Simulation summary

Crystal & Symmetry & Method & Remark & Result \\
\hline
La$_{0.7}$Be$_{0.3}$O$_{1.35}$ on a 4H-SiC substrate & - & r2SCAN & a learned potential made the glass & dielectric film density 5.687 g/cm3; ion-clamped dielectric constant of the insulator 3.991 \\
Ni$_4$GeSi & Pnma & HSE06 & - & calculated band gap 0.00 eV \\
(NH4)(N3O4) & P21/c & HSE06 & - & calculated band gap 4.25 eV \\
LaTa$_2$Ru$_3$ intermetallic & P4/mmm & r2SCAN & - & R(450 nm) 54 %; R(550 nm) 55 %; R(633 nm) 57 %; R(650 nm) 57 % \\